Calculated properties

* intermetallic Hf2ZnAl3 (space group R-3m, rhombohedral): r²SCAN cell volume (hexagonal axes, Z = 3) 301.0 Å³
* ordered In0.8Ga0.2Bi (space group I-4m2, tetragonal): LDA cell volume (20 atoms) 707.9 Å³, volume per atom 35.39 Å³
* PdIn4Sb (space group C2/m): GGA-PBEsol cell volume 285.4 Å³, number of atoms in the cell 12, volume per atom 23.78 Å³
* Rb3PaNp3S8 (rubidium protactinium neptunium sulfide) (space group R-3m, rhombohedral): r2SCAN+rVV10 cell volume (hexagonal axes) 1364 Å³, number of formula units Z 3, volume per atom 30.30 Å³
* Ga2Al2SbAs3 (space group P3m1, trigonal): MACE-MPA-0 (machine-learned potential) cell volume 200.6 Å³, number of formula units Z 1
* GeCu3 (space group P63/mmc, hexagonal): HSEsol cell volume (8 atoms) 98.23 Å³
* Zr2CN (space group P4/mmm): r²SCAN cell volume 50.22 Å³, number of atoms in the cell 4
* Cu2SnSe2S (space group Cc, monoclinic): r²SCAN cell volume 530.9 Å³, number of atoms in the cell 24, volume per atom 22.12 Å³
* Co6O(PO4)4 (space group P-1, triclinic): r2SCAN+U cell volume (Z = 1) 318.1 Å³, volume per atom 11.78 Å³
* Tl2ZnF4 (thallium zinc fluoride) (space group I4/mmm, tetragonal): r²SCAN cell volume 234.6 Å³, number of formula units Z 2
* Co3BeSi4 (cobalt beryllium silicide) (space group R-3m, rhombohedral): r²SCAN cell volume (hexagonal axes) 276.2 Å³, number of atoms in the cell 24
* NbSiAs (space group P4/nmm, tetragonal): PET-MAD-S 1.6 (machine-learned potential) cell volume 97.50 Å³, number of atoms in the cell 6
* Cs6TeSe5 (space group P31m, trigonal): GGA-PBEsol cell volume (Z = 1) 520.7 Å³
* Cd3Hg2Zn3S8 (cadmium mercury zinc sulfide) (space group P3m1, trigonal): GGA-PBEsol cell volume 363.5 Å³, number of formula units Z 1
* Sc2Al3BN6 (space group R3): PET-OMat-S (machine-learned potential) cell volume (hexagonal axes, 36 atoms) 390.3 Å³, volume per atom 10.84 Å³
* Hf2Ir2Co2SnAl (space group P-4m2): GGA-PBEsol cell volume (8 atoms) 122.0 Å³
* bcc Fe (space group Im-3m): GGA-PBE cell volume (2 atoms) 22.89 Å³, volume per atom 11.44 Å³
* monoclinic Nb6C5: r²SCAN cell volume (Z = 2) 268.8 Å³, volume per atom 12.22 Å³
* B4PAsSb2 (space group Amm2, orthorhombic): vdW-DF2 cell volume 261.9 Å³, number of atoms in the cell 16
* MgGa2SnN4 (magnesium gallium tin nitride) (space group I-42m, tetragonal): r²SCAN cell volume 201.1 Å³, number of atoms in the cell 16
* Ga2AlP2As (space group Cm): PET-OMAD-S (machine-learned potential) cell volume (Z = 2) 252.4 Å³, volume per atom 21.04 Å³
* monoclinic NiP2 (space group C2/c): r2SCAN+rVV10 cell volume 174.1 Å³, number of atoms in the cell 12
* HfV5W2 (space group I4/mmm): HISS cell volume 235.9 Å³, number of atoms in the cell 16, volume per atom 14.74 Å³
* Fe3C2 (iron carbide) (space group Cmcm, orthorhombic): SevenNet-l3i5 (machine-learned potential) cell volume (20 atoms) 172.1 Å³, volume per atom 8.606 Å³